orthorhombic Ta$_3$N$_5$, Ru-on-Ta substitution, site (0, 0.13, 0.56), multiplicity 8, Wyckoff letter f by HSE => zero-phonon line for hole capture in charge state -1 1.21 eV, lattice relaxation energy for hole capture by the -1 charge state 0.47 eV, average phonon energy for hole capture in charge state -1 71 meV, lower-bound estimate of the Huang–Rhys parameter S for hole trapping in charge state -1 6.6, classical activation energy for non-radiative capture of a hole by the defect with charge -1 0.30 eV, luminescence band maximum for radiative capture of a hole by the defect with charge -1 0.75 eV
4H-SiC (P63mc), interstitial C by r²SCAN with HSE06 band edges => zero-phonon line for hole capture in charge state 0 1.60 eV, lattice relaxation energy for hole capture by the 0 charge state 0.47 eV, average phonon energy for hole capture in charge state 0 110 meV, lower-bound estimate of the Huang–Rhys parameter S for hole trapping in charge state 0 4.3, classical activation energy for non-radiative capture of a hole by the defect with charge 0 0.67 eV, luminescence band maximum for radiative capture of a hole by the defect with charge 0 1.12 eV